First-principles data

According to HSE06, a-Te0.462As0.24S0.238Ga0.06 (remark: a learned potential made the glass) has a calculated electronic band gap ignoring tail states of 1.51 eV.
At the HSE06 level, a-S0.525Ge0.325Ga0.15 (remark: a learned potential made the glass) shows a calculated electronic band gap ignoring tail states of 2.47 eV.